Simulation summary

Within DFT (PBEsol), the (101) facet of Th₂Ta₂C₃ [C2/m] is found to have a work function Φ of 3.5 eV. Within dielectric-dependent PBE0, a 4H-SiC channel with an a-Y₀.₈Ga₀.₂O₀.₉₁N₀.₃₉ dielectric (remark: a learned potential made the glass) is found to have a calculated gate dielectric bandgap of 3.804 eV.